Calculated properties

Ca1 Rh4 Sb12 (space group Im3̄) by r2SCAN -> plasma frequency 1.74 eV, rms Fermi velocity 2.78 ×10⁵ m/s, resistivity times mean free path 50.0 ×10⁻¹⁶ Ω m²
Al1 S6 Ta3 (space group P6₃/mcm) by r2SCAN -> plasma frequency 0.43 eV, rms Fermi velocity 2.06 ×10⁵ m/s, resistivity times mean free path 591 ×10⁻¹⁶ Ω m², lowest plasma frequency 0.39 eV, highest plasma frequency 0.49 eV, resistivity times mean free path along best axis 464 ×10⁻¹⁶ Ω m²
Ir1 Pt4 Ti5 (space group P4/mmm) by r2SCAN -> plasma frequency 4.61 eV, rms Fermi velocity 4.42 ×10⁵ m/s, resistivity times mean free path 10.8 ×10⁻¹⁶ Ω m², lowest plasma frequency 3.92 eV, highest plasma frequency 4.92 eV, resistivity times mean free path along best axis 9.46 ×10⁻¹⁶ Ω m²
Nb1 Ta5 W6 (space group Immm) by r2SCAN -> plasma frequency 7.37 eV, rms Fermi velocity 6.62 ×10⁵ m/s, resistivity times mean free path 6.89 ×10⁻¹⁶ Ω m², lowest plasma frequency 7.07 eV, highest plasma frequency 7.89 eV, resistivity times mean free path along best axis 6.16 ×10⁻¹⁶ Ω m²
Ca2IrCuAl (space group Imm2) by r2SCAN -> plasma frequency 4.34 eV, rms Fermi velocity 5.90 ×10⁵ m/s, resistivity times mean free path 16.5 ×10⁻¹⁶ Ω m², lowest plasma frequency 2.91 eV, highest plasma frequency 5.98 eV, resistivity times mean free path along best axis 9.85 ×10⁻¹⁶ Ω m²
Os1 Y3 (space group Pnma) by r2SCAN -> plasma frequency 1.93 eV, rms Fermi velocity 2.35 ×10⁵ m/s, resistivity times mean free path 33.4 ×10⁻¹⁶ Ω m², lowest plasma frequency 1.90 eV, highest plasma frequency 1.95 eV, resistivity times mean free path along best axis 31.1 ×10⁻¹⁶ Ω m²
Ag8ZnGa2 (space group C2/m) by r2SCAN -> plasma frequency 6.86 eV, rms Fermi velocity 11.1 ×10⁵ m/s, resistivity times mean free path 12.1 ×10⁻¹⁶ Ω m², lowest plasma frequency 6.44 eV, highest plasma frequency 7.19 eV, resistivity times mean free path along best axis 11.3 ×10⁻¹⁶ Ω m²
Ag1 Au2 La4 Rh1 (space group R3̄m) by r2SCAN -> plasma frequency 4.10 eV, rms Fermi velocity 4.44 ×10⁵ m/s, resistivity times mean free path 13.9 ×10⁻¹⁶ Ω m², lowest plasma frequency 3.89 eV, highest plasma frequency 4.19 eV, resistivity times mean free path along best axis 13.3 ×10⁻¹⁶ Ω m²
Mg5 Sn6 Y1 (space group C2/m) by r2SCAN -> plasma frequency 5.32 eV, rms Fermi velocity 8.45 ×10⁵ m/s, resistivity times mean free path 15.7 ×10⁻¹⁶ Ω m², lowest plasma frequency 3.14 eV, highest plasma frequency 6.14 eV, resistivity times mean free path along best axis 12.1 ×10⁻¹⁶ Ω m²
Bi1 Ta1 Ti6 (space group Amm2) by r2SCAN -> plasma frequency 1.46 eV, rms Fermi velocity 1.36 ×10⁵ m/s, resistivity times mean free path 34.5 ×10⁻¹⁶ Ω m², lowest plasma frequency 1.15 eV, highest plasma frequency 1.91 eV, resistivity times mean free path along best axis 22.3 ×10⁻¹⁶ Ω m²
In1 Pd9 Sb2 (space group P4/mmm) by r2SCAN -> plasma frequency 2.86 eV, rms Fermi velocity 3.87 ×10⁵ m/s, resistivity times mean free path 25.4 ×10⁻¹⁶ Ω m², lowest plasma frequency 2.18 eV, highest plasma frequency 3.15 eV, resistivity times mean free path along best axis 21.2 ×10⁻¹⁶ Ω m²
Ba1 Ga1 P1 Ru1 (space group P4/nmm) by r2SCAN -> plasma frequency 4.61 eV, rms Fermi velocity 7.72 ×10⁵ m/s, resistivity times mean free path 20.6 ×10⁻¹⁶ Ω m², lowest plasma frequency 1.02 eV, highest plasma frequency 5.60 eV, resistivity times mean free path along best axis 14.1 ×10⁻¹⁶ Ω m²
Ge5 Sb1 Te7 (space group Cm) by r2SCAN+rVV10 -> plasma frequency 1.59 eV, rms Fermi velocity 2.52 ×10⁵ m/s, resistivity times mean free path 55.1 ×10⁻¹⁶ Ω m², lowest plasma frequency 1.14 eV, highest plasma frequency 2.00 eV, resistivity times mean free path along best axis 38.4 ×10⁻¹⁶ Ω m²
Ce1 H1 Ni1 Sn1 (space group Pnma) by r2SCAN -> plasma frequency 1.80 eV, rms Fermi velocity 2.02 ×10⁵ m/s, resistivity times mean free path 34.4 ×10⁻¹⁶ Ω m², lowest plasma frequency 1.55 eV, highest plasma frequency 2.09 eV, resistivity times mean free path along best axis 27.6 ×10⁻¹⁶ Ω m²
Mg2IrSn (space group P63/mmc) by r2SCAN -> plasma frequency 4.83 eV, rms Fermi velocity 6.59 ×10⁵ m/s, resistivity times mean free path 15.9 ×10⁻¹⁶ Ω m², lowest plasma frequency 2.39 eV, highest plasma frequency 5.67 eV, resistivity times mean free path along best axis 12.4 ×10⁻¹⁶ Ω m²
Pd1 Ti2 Zr1 (space group P4/mmm) by r2SCAN -> plasma frequency 3.73 eV, rms Fermi velocity 3.19 ×10⁵ m/s, resistivity times mean free path 12.0 ×10⁻¹⁶ Ω m², lowest plasma frequency 3.07 eV, highest plasma frequency 4.02 eV, resistivity times mean free path along best axis 10.5 ×10⁻¹⁶ Ω m²